Ca6Mg3Al in P21/m by DFT-r2SCAN -> mean Bader basin volume (Ca) 19.1 Å³, mean Bader basin volume (Mg) 49.8 Å³, mean Bader basin volume (Al) 57.2 Å³
ScTlP₂S₇ in No. 5 by r2SCAN+rVV10 -> mean Bader basin volume (Tl) 32.7 Å³, mean Bader basin volume (Sc) 10.2 Å³, mean Bader basin volume (P) 10.0 Å³, mean Bader basin volume (S) 28.7 Å³
Pt₃PdSr₂Si₄ in No. 115 by DFT-r2SCAN -> mean Bader basin volume (Sr) 16.7 Å³, mean Bader basin volume (Pd) 19.7 Å³, mean Bader basin volume (Pt) 25.0 Å³, mean Bader basin volume (Si) 13.8 Å³
Al₉Cu₁₁ in No. 10 by DFT-r2SCAN -> mean Bader basin volume (Cu) 17.3 Å³, mean Bader basin volume (Al) 8.9 Å³
Y₆Si₂BiSe₃ in No. 12 by r2SCAN+rVV10 -> mean Bader basin volume (Y) 16.3 Å³, mean Bader basin volume (Si) 34.7 Å³, mean Bader basin volume (Bi) 39.8 Å³, mean Bader basin volume (Se) 33.5 Å³
IrZr₂Si₂ in No. 127 by DFT-r2SCAN -> mean Bader basin volume (Zr) 14.1 Å³, mean Bader basin volume (Ir) 24.2 Å³, mean Bader basin volume (Si) 15.4 Å³
Mn₃LuRa₄O₁₂ in No. 166 by r2SCAN+U -> mean Bader basin volume (Ra) 24.9 Å³, mean Bader basin volume (Lu) 11.3 Å³, mean Bader basin volume (Mn) 6.6 Å³, mean Bader basin volume (O) 12.8 Å³
C₁₁H₁₀Cl₂N₂ in No. 9 by r2SCAN+rVV10 -> mean Bader basin volume (C) 9.6 Å³, mean Bader basin volume (H) 5.8 Å³, mean Bader basin volume (N) 14.5 Å³, mean Bader basin volume (Cl) 29.7 Å³